## LaP2 (lanthanum diphosphide) (space group Cc, monoclinic), (010)-oriented surface, outermost layer P, subsurface La, from the bulk band edges
r2SCAN meta-GGA results
surface ionization potential (IP): 3.7 eV

## LaInOSe2 (space group Aem2)
r2SCAN meta-GGA results
band gap pressure coefficient: -78.6 meV/GPa
calculated ∂Eg/∂(ln V): 4.87 eV
calculated slope of the minimum direct gap vs. ln(V/V0): 4.51 eV
bulk modulus −V(∂P/∂V): 61.9 GPa

## CaPdAu3 (space group Cmcm, orthorhombic)
r2SCAN meta-GGA results
imaginary dielectric function ε2 (interband only) at 3 eV: 8.8
imaginary dielectric function ε2 (interband only) at 5 eV: 5.0

## Fe6OF11 (space group Cm, monoclinic)
r2SCAN+U and HSE06 results
ε_inf: 2.66
ionic dielectric constant: 4.85
refractive index (RI): 1.63
birefringence Δn: 0.082
normal-incidence reflectance below the band gap: 0.058
electronic polarizability volume: 18.4 Å³ per formula unit

## Mo3WO12 (space group P1, triclinic), +1.5% equibiaxial strain in (001)
AM05 results
calculated band gap: 1.5 eV

## LaScGe2O7 (space group C2)
r2SCAN meta-GGA results
atomic volume: 14 Å^3/atom

## HfRuAl5 (space group P4/mmm, tetragonal)
r2SCAN meta-GGA results
Hf 5d projected DOS at the Fermi level (states/eV per Hf atom): 0.61
Ru 4d projected DOS at the Fermi level (states/eV per Ru atom): 0.58
Al 3p projected DOS at the Fermi level (states/eV per Al atom): 0.20

## InAl2MoO6 (space group P-3m1, trigonal)
r2SCAN meta-GGA results
maximum local moment m_max: 1.68 μB
magnetisation μ0M: 0.00 T
min(E_non-FM) − EFM: -157.5 meV per magnetic atom

## Y5ScN6 (space group C2/m, monoclinic)
r2SCAN shifted to the HSE06 gap results
refractive index n (λ → ∞): 2.89
ε_inf: 8.37
optical constant n at 589 nm: 3.12
Δn(λ → ∞): 0.008
birefringence Δn at 589 nm: 0.064
E_onset (direct absorption, α = 1/μm): 1.58 eV

## apatite-type Ba5Os3O15Cl, at 600 kelvin
r2SCAN meta-GGA results
ω at 50% κph accumulation: 31 1/cm
ω at 90% κph accumulation: 177 1/cm

## Rb3K2HgSb2 (space group R-3m)
r2SCAN+SOC results
formation energy from the elements: -0.5 eV per atom

## Co2P2SeS (space group P21)
LDA+U results
remark: doubtful
harmonic mean of the directional hole effective masses: 0.332 m_0